First-principles data

Within r2SCAN meta-GGA, Sn₆HgIr₅ (space group P-3m1, no. 164) is found to have a total spin moment of 0.00 μB/formula unit.
CsPt4Ge3 (space group Cmcm) was studied in r2SCAN meta-GGA, where its total spin moment equals 0.00 μB/formula unit.
Within r2SCAN meta-GGA, BeRuGe (space group Pnma, no. 62) is found to have a total spin moment of 0.00 μB/formula unit.
Within r2SCAN+rVV10, Tl2Ac2SnTe5 (space group Cm) is found to have a total spin moment of 0.00 μB/formula unit.
C₂N₂S (space group Cmce, no. 64) was studied in r2SCAN+D4, where its total spin moment equals 0.00 μB/formula unit.
Within r2SCAN meta-GGA, Zr₆In₄C₃H₂ (space group R3m, no. 160) is found to have a total spin moment of 0.00 μB/formula unit.
MnNBr (space group Pmmn, no. 59) was studied in r2SCAN+rVV10, where its total spin moment equals 3.0 μB/formula unit.
Within DFT-LDA, gadolinium monoxide (space group R3m, no. 160) is found to have a total spin moment of 0.00 μB/formula unit.